IrCo5 (No. 12) was studied in r²SCAN (remark: doubtful), where its cell volume equals 139.9 Å³ and its number of atoms in the cell equals 12.